{"formula": "BaMg10Al2", "sg": "Fmmm", "xc": "r2SCAN", "reflectance (λ = 450 nm) [%]": 80, "reflectance (λ = 550 nm) [%]": 80, "reflectance (λ = 633 nm) [%]": 79, "reflectance (λ = 650 nm) [%]": 79}
{"formula": "monoclinic hafnium aluminum silicide (Hf2Al6Si)", "sg": "C2/m, #12", "xc": "r2SCAN", "Drude plasma energy ħΩ_p [eV]": 4.55, "Fermi-surface rms average of vF [×10⁵ m/s]": 5.71, "interconnect figure of merit ρλ [×10⁻¹⁶ Ω m²]": 14.7, "minimum plasma energy ħω_p [eV]": 3.73, "maximum plasma frequency [eV]": 5.03, "resistivity × MFP along the best axis [×10⁻¹⁶ Ω m²]": 12.2}
{"formula": "Hf5ZrC6", "sg": "C2/m", "xc": "r2SCAN", "bulk modulus B [GPa]": 243}
{"formula": "Fe10CoPt", "sg": "P-1", "xc": "EAM (force field)", "G_VRH [GPa]": 83.51, "aggregate Young's modulus Y (VRH) [GPa]": 219.1, "VRH Poisson's ratio": 0.312, "longitudinal sound speed in the polycrystalline material [km/s]": 5.595, "isotropic aggregate VS [km/s]": 2.927, "Debye temperature (elastic) [K]": 431.4}
{"formula": "tetragonal CuSr2Si2O7", "sg": "P-421m, #113", "xc": "r2SCAN", "VB1–VB2 splitting in the spin channel of the VBM [eV]": 0.00}
{"formula": "MoSi2-type PdTi2", "case": "(101) surface, slab thickness = 14.7 Å", "xc": "HSE06", "remark": "doubtful: it includes the strain energy of another functional's geometry", "specific surface energy [J/m^2]": 2.24}
{"formula": "tetragonal BeZnSi2N4", "sg": "I-4, #82", "case": "substitutional lithium on the zinc site, at the defect's most favorable μ limit", "xc": "r2SCAN with HSE06 band edges", "remark": "further charges may be stable", "defect formation energy of the 0 charge state for EF at the valence band edge [eV]": 2.38, "defect formation energy of the -1 charge state for EF at the valence band edge [eV]": 3.41}
{"formula": "I41/amd YSi2(001)/P4/mmm MnIr(112)", "xc": "r2SCAN+rVV10", "work of separation [J/m^2]": 4.22, "minimum atom–atom distance between film and substrate [angstrom]": 2.30, "ΔΦ (YSi2 relative to MnIr) [eV]": 0.19}
{"formula": "RbSc3F10", "sg": "Pmma", "case": "electrons", "xc": "HSE06 + SOC", "Seebeck coefficient (1e+18 cm⁻³ doping, 300 K) [μV K⁻¹]": -655, "Seebeck coefficient (1e+19 cm⁻³ doping, 300 K) [μV K⁻¹]": -458, "Seebeck coefficient (1e+20 cm⁻³ doping, 300 K) [μV K⁻¹]": -269, "Seebeck coefficient (1e+21 cm⁻³ doping, 300 K) [μV K⁻¹]": -122}
{"formula": "orthorhombic niobium molybdenum selenide (NbMoSe4)", "sg": "Pmma, #51", "xc": "GFN1-xTB (tight binding)", "average DOS within approximately ±0.4 eV of the Fermi level [states/eV per atom]": 0.627}
{"formula": "Sr2CaRhO6", "sg": "P21/c", "xc": "r2SCAN", "max. phonon frequency [1/cm]": 708, "mean vibrational frequency [1/cm]": 306, "Debye temperature from the mean phonon frequency [K]": 587, "largest phonon band gap [1/cm]": 44, "zero-point energy (ZPE) [meV atom⁻¹]": 56.9, "specific heat cv at 298 K [J/g·K]": 0.489}
{"formula": "rhombohedral calcium gold nitride (Ca2AuN)", "sg": "R-3m, #166", "xc": "r2SCAN shifted to the HSE06 gap", "computed E_onset − Eg [eV]": 0.13, "direct optical absorption onset E_onset at 10 μm⁻¹ [eV]": 1.85, "direct absorption coefficient at 589 nm [per μm]": 21, "ideal solar cell efficiency η (thickness L = 0.5 μm, direct absorption) [%]": 28.9}
{"formula": "monoclinic C8H18N2Te4", "sg": "C2/m, #12", "case": "biaxially strained by -1.5% in the (100) plane", "xc": "HSE12", "computed energy gap [eV]": 1.53}
{"formula": "tetragonal vanadium germanide (VGe2)", "sg": "I4/mmm, #139", "xc": "r2SCAN+SOC", "average DOS within approximately ±0.2 eV of the Fermi level [states/eV per atom]": 0.407, "average vF [10⁵ m/s]": 5.168}
{"formula": "CeS2", "sg": "Pnma", "xc": "r2SCAN", "Ce 5d orbital occupancy per atom": 1.8, "Ce 4f orbital occupancy per atom": 1.2, "occupied Ce 4f band center relative to the Fermi level [eV]": -0.44, "S 3p orbital occupancy per atom": 4.5, "occupied S 3p band center relative to the Fermi level [eV]": -3.52}
{"formula": "Hf2Ti3P2", "sg": "C2/m", "xc": "r2SCAN", "(ρλ)_max (worst transport axis) [×10⁻¹⁶ Ω m²]": 36.7}
{"formula": "orthorhombic V-Ni-Pt compound VNiPt", "sg": "Pmmm, #47", "xc": "r2SCAN", "logarithmic volume derivative of the magnetic moment": 19.9, "bulk modulus [GPa]": 245}
{"formula": "triclinic GaBa2HP4O14", "sg": "P-1, #2", "case": "conduction electrons", "xc": "r2SCAN + SOC", "Seebeck coefficient (1e+18 cm⁻³ doping, 900 K) [μV K⁻¹]": -550, "Seebeck coefficient (1e+19 cm⁻³ doping, 900 K) [μV K⁻¹]": -353, "Seebeck coefficient (1e+20 cm⁻³ doping, 900 K) [μV K⁻¹]": -168}
{"formula": "Bi2SiO5", "sg": "Pnma", "xc": "r2SCAN shifted to the HSE06 gap", "n (E ∥ a, λ = 589 nm)": 2.16, "index of refraction for b-polarized light (589 nm)": 2.23, "refractive index for 589 nm light polarised parallel to the c-axis": 2.14}
{"formula": "monoclinic gadolinium phosphide (GdP5)", "sg": "P21/m, #11", "xc": "r2SCAN", "effective electron mass at 16° to the [101] direction [m_0]": 0.35, "effective electron mass at 11° to the [10−1] direction [m_0]": 0.52, "electron effective mass along [010] [m_0]": 1.1}
{"formula": "trigonal SrB2O3F2", "sg": "P31m, #157", "xc": "RPA@r2SCAN", "E_form [eV per atom]": -3.19}
{"formula": "BaAu5", "sg": "P6/mmm", "xc": "r2SCAN+rVV10", "E_form [eV per atom]": -0.46}
{"formula": "tetragonal calcium yttrium indium oxide (CaY2InO)", "sg": "P4/mmm, #123", "xc": "r2SCAN", "avg. Bader charge (Ca) [e]": 1.26, "avg. Bader charge (Y) [e]": 1.39, "avg. Bader charge (In) [e]": -2.45, "avg. Bader charge (O) [e]": -1.59}
{"formula": "Fm-3m Ir(110) on P31c Si3N4(10-10)", "xc": "r2SCAN+rVV10", "minimum atom–atom distance between film and substrate [angstrom]": 2.06, "interfacial dipole [eV]": -1.16}
{"formula": "tetragonal vanadium germanide (V5Ge3)", "sg": "I4/mcm, #140", "experiment": "formation enthalpy = -331.8 kJ/mol (tetragonal, 298 K)", "xc": "PBE", "E_form [eV per atom]": -0.37}
{"formula": "tetragonal Cs-Cd-Bi compound CsCdBi", "sg": "P4/nmm, #129", "case": "+1.8% [100]/[001] shear strain", "xc": "r2SCAN+SOC", "average DOS within approximately ±0.2 eV of the Fermi level [states/eV per atom]": 0.121}
{"formula": "orthorhombic AgC2N3", "sg": "Pnma, #62", "xc": "r2SCAN+rVV10 shifted to the HSE06 gap", "n (E ∥ a, λ = 589 nm)": 2.37, "index of refraction for b-polarized light (589 nm)": 1.68, "refractive index for 589 nm light polarised parallel to the c-axis": 1.88}
{"formula": "I4/mcm Ta5Si3(101)/I-42d CuInTe2(110), coincidence cell 2", "xc": "r2SCAN+rVV10", "minimum atom–atom distance between film and substrate [angstrom]": 2.40, "interfacial dipole [eV]": -0.645}
{"formula": "rhombohedral LuHCl", "sg": "R-3m, #166", "xc": "r2SCAN+rVV10", "remark": "metallic, and in good metals electrons carry most of the heat", "κe at 300 K (Wiedemann–Franz, r2SCAN) [W m-1 K-1]": 7.8, "B/G ratio": 1.88, "longitudinal sound velocity vL [km/s]": 3.14, "transverse acoustic velocity [km/s]": 1.75, "Debye sound velocity vD [km/s]": 1.95, "TD [K]": 227, "κL,min [W m-1 K-1]": 0.56}
{"formula": "Hg4Te3Se", "sg": "Pmn21", "xc": "r2SCAN + SOC", "remark": "The undoped crystal's own electrons and holes change the coefficient by 10 μV/K or more up to 10¹⁹ per cm³ at 300 K, up to 10²⁰ at 600 K and up to 10²⁰ at 900 K, and the second set's often at heavier doping and lower temperature too. Those values, of which some even have their sign reversed, hang on the gap, and on giving electrons and holes the same relaxation time. r2SCAN usually makes a gap too narrow. HSE06 gives these bands no gap", "intrinsic Seebeck coefficient at 300 K with DOS scattering [μV K⁻¹]": -124, "intrinsic Seebeck coefficient at 600 K with DOS scattering [μV K⁻¹]": -100, "intrinsic Seebeck coefficient at 900 K with DOS scattering [μV K⁻¹]": -86}
{"formula": "Ni4Pt5Ag", "sg": "P4/mmm", "xc": "r2SCAN", "optical dielectric constant (real part, 633 nm)": -14, "Im(ε) at 633 nm": 21}
{"formula": "orthorhombic W-Nb compound W3Nb", "sg": "Cmcm, #63", "xc": "PBEsol", "average DOS within approximately ±0.2 eV of the Fermi level [states/eV per atom]": 0.356, "G_VRH [GPa]": 134.3, "aggregate Young's modulus Y (VRH) [GPa]": 348.4, "VRH Poisson's ratio": 0.297, "longitudinal sound speed in the polycrystalline material [km/s]": 5.286, "isotropic aggregate VS [km/s]": 2.840}